Calculated properties

With HSE06 hybrid DFT, we obtain for a complex of scandium incorporated on the hafnium sublattice and lithium at an interstitial site in monoclinic HfO2 (P2_1/c, #14) a total magnetic moment in charge state +1 of 1 μB and a total magnetic moment in charge state 0 of 0 μB.
With r2SCAN meta-GGA, we obtain for Al4Pd2Sc (Pnma, #62) an electric field gradient Vzz at Sc of 2.11 ×10²¹ V/m², a (Vxx − Vyy)/Vzz at the Sc site of 0.34, an absolute value of the nuclear quadrupole coupling constant of scandium of 11.2 MHz and a highest zero-field quadrupole resonance frequency of the Sc nuclei of 2.37 MHz.
With HSE06 hybrid DFT, we obtain for MnCrV4O12 (P1) a computed E_gap of 1.5 eV.
Calculations on 8H-SiC (P63mc) with r2SCAN meta-GGA yield an elastic constant C11 of 522 GPa, an elastic constant C12 of 111 GPa, an elastic constant C13 of 52.1 GPa, an elastic constant C33 of 575 GPa and an elastic constant C44 of 176 GPa.
Calculations on HfTi3N2 (Amm2) with HSE06 hybrid DFT yield a computed E_gap of 0.0 eV.
With r²SCAN+rVV10, we obtain for C15H10BF2N3O2 (P-1) a hole mass along an axis tilted 16° from [1−10] of 2.8 m0 and a hole mass along an axis tilted 16° from [110] of 12 m0.
Calculations on Ag2PbTe2S (Cmc21) with r²SCAN+rVV10 yield a volume per atom of 31 Å³/atom.
Calculations on PSi (P-3m1, #164) with r²SCAN+rVV10 yield an electron effective mass of 0.39 m0.